Computed values

| Formula | Space group | Case | Functional | Remark | Result |
|---|---|---|---|---|---|
| LiO₂Sc | I4₁/amd, #141 | Li_Sc defect | r2SCAN with HSE06 band edges | - | transition level above valence band (-1/-2) 1.33 eV; transition level below conduction band (-1/-2) 4.43 eV |
| As₄Cd₂GeSi | I4̄, #82 | C_As defect | DD-RSH-CAM | - | transition level above valence band (0/-1) 0.02 eV; transition level below conduction band (0/-1) 1.08 eV |
| GeO₄Sr₂ | Pna2₁, #33 | As_Ge defect, 4a (0.02, 0.27, 0.65) | r2SCAN with HSE06 band edges | - | transition level above valence band (+1/-1) 3.91 eV; transition level below conduction band (+1/-1) 1.56 eV |
| BeP₄Si₂Zn | I4̄, #82 | O_P defect | HSE06 | further charges may be stable | transition level above valence band (+1/-1) 1.41 eV; transition level below conduction band (+1/-1) 0.56 eV |
| Al₆O₁₁Sr₂ | Pnnm, #58 | Va_Sr defect, at (x, y, z) = (0.04, 0.15, 0), Wyckoff 4g | HSE06 | further charges may be stable | transition level above valence band (-1/-2) 0.88 eV; transition level below conduction band (-1/-2) 5.07 eV |
| AlLa₂O₆Sc | P2₁/c, #14 | Va_O defect, on the 4e position, fractional coordinates 0.19, 0.01, 0.26 | r2SCAN with HSE06 band edges | - | transition level above valence band (-1/-2) 5.87 eV |
| m-O₂Zr | - | Sc_Zr defect | r2SCAN | - | transition level above valence band (0/-1) 0.08 eV |
| FeSe2 | Pa-3 | O on Se's site | r2SCAN with HSE06 band edges | - | transition level above valence band (+2/0) 1.33 eV; transition level below conduction band (+2/0) 0.26 eV |
| hafnon (HfO₄Si) | - | N_O-Va_O pair | PBE0 | the host may rearrange around N_O–v_O(+6); N_O–v_O(+6) may not be converged | transition level above valence band (+6/+3) 0.91 eV |
| sapphire (Al₂O₃) | - | Hf_Al-Va_O pair | HSE06 | - | transition level above valence band (0/-1) 6.56 eV; transition level below conduction band (0/-1) 1.54 eV; transition level above valence band (-1/-2) 7.29 eV; transition level below conduction band (-1/-2) 0.82 eV; transition level above valence band (-2/-3) 7.73 eV; transition level below conduction band (-2/-3) 0.37 eV |
| alpha-O₇V₂Zn₂ | C2/c, #15 | Va_V defect | r2SCAN with HSE06 band edges | further charges may be stable | transition level above valence band (-2/-3) 3.13 eV; transition level below conduction band (-2/-3) 0.90 eV; transition level above valence band (-3/-5) 3.55 eV; transition level below conduction band (-3/-5) 0.49 eV |
| GaInO₄Zn | P2/m, #10 | Hf_In-W_In pair, ordered alloy structure | r2SCAN | - | transition level above valence band (+3/+2) 1.52 eV |
| Cd₂K₃O₆Sb | C2/m, #12 | W_Sb defect | r2SCAN with HSE06 band edges | further charges may be stable | transition level above valence band (+1/0) 2.90 eV |
| wurtzite GaN | P6₃mc, #186 | Liᵢ defect | r2SCAN with HSE06 band edges | - | transition level above valence band (+1/0) 3.17 eV; transition level below conduction band (+1/0) 0.03 eV |
| BaGeTeO6 | P312 | interstitial H | HSE06 | - | transition level above valence band (+1/-1) 4.03 eV; transition level below conduction band (+1/-1) 1.00 eV |
| B₂K₂O₆Zr | R3̄m, #166 | K_Zr defect | r2SCAN with HSE06 band edges | further charges may be stable | transition level above valence band (-2/-3) 2.34 eV; transition level below conduction band (-2/-3) 2.96 eV |